Simulation summary

compound & space group & method & remark & result \\
\hline
BaSiH6 & Fm-3m & PBEsol & - & unit cell volume (32 atoms) 546.0 Å³ \\
trigonal Se & P3121 & LDA & doubtful: it relaxed to a cell whose proportions differ from the given one's by over 8% & volume of the unit cell (3 atoms) 71.96 Å³; volume per atom 23.99 Å³ \\